Li₂S(111) [Fm3̄m] with a LaPb₃(111) [Pm3̄m] overlayer was studied in r²SCAN+rVV10, where its shortest film–substrate distance equals 2.94 Å and its interfacial dipole shift equals 1.04 eV.
HfZrO₄(001) [P1̄] [baddeleyite (001)] with a NbSb₂(201̄) [C2/m] overlayer was studied in r²SCAN+rVV10, where its shortest film–substrate distance equals 2.07 Å and its interfacial dipole shift equals 0.239 eV.
Within r²SCAN+rVV10, Fm-3m Cu(110) on Fd-3m Gd2Ti2O7(110), fit 2 is found to have a shortest film–substrate distance of 1.94 Å and an interfacial dipole shift of 1.36 eV.
GdGaO₃(100) [Pnma] with a SrMg(110) [Pm3̄m] overlayer was studied in r²SCAN+rVV10, where its shortest film–substrate distance equals 1.99 Å and its interfacial dipole shift equals -0.47 eV.
InGaN₂(010) [Pmc2₁] [wurtzite (10-10)] with a B₁₃C₂(0001) [R3̄m] overlayer was studied in r²SCAN+rVV10, where its shortest film–substrate distance equals 1.47 Å.
I4/mmm Y2BiO2(103) on P-4m2 InGaP2(100) [zincblende (110)] was studied in r²SCAN+rVV10, where its shortest film–substrate distance equals 2.25 Å and its interfacial dipole shift equals -1.24 eV.
InGaN₂(010) [Pmc2₁] [wurtzite (10-10)] with a GeO₂(101̄0) [P3₁21] overlayer was studied in r²SCAN+rVV10, where its shortest film–substrate distance equals 1.82 Å.
MoS₂(0001) [P6₃/mmc] with a Ti₃Se₄(101̄0) [P6₃/m] overlayer was studied in r²SCAN+rVV10, where its shortest film–substrate distance equals 2.39 Å and its interfacial dipole shift equals -0.790 eV.
Within r²SCAN+rVV10, P3221 SiO2(10-10) on P2/c InNbO4(010) is found to have a shortest film–substrate distance of 1.69 Å.
Ba₃As₂O₈(0001) [R3̄m] with a Pt(111) [Fm3̄m] overlayer was studied in r²SCAN+rVV10, where its shortest film–substrate distance equals 2.95 Å and its interfacial dipole shift equals 2.25 eV.
Within r²SCAN+rVV10, Bi₂Se₃(0001) [R3̄m] with a SiO₂(110) [I4̄2d] overlayer is found to have a shortest film–substrate distance of 2.08 Å.
CaMoO₄(001) [I4₁/a] with a ZrTe(101̄0) [P6̄m2] overlayer was studied in r²SCAN+rVV10, where its shortest film–substrate distance equals 3.31 Å and its interfacial dipole shift equals -0.20 eV.